When a neutral O vacancy in P2Se2O9 (space group Cc) (site 4a at 0.49 0.11 0.38, O-rich) is calculated with r²SCAN, the unrelaxed formation energy is 2.06 eV and the change of net moment is 0.0 μB.